Computed values

We ran BEEF-vdW on hexagonal ZrWN2 in P-6 and found that its volume of the unit cell (12 atoms) is 143.1 Å³. When tetragonal Zn2OSe in I-42d is calculated with TPSSh, the volume of the unit cell (16 atoms) is 266.1 Å³.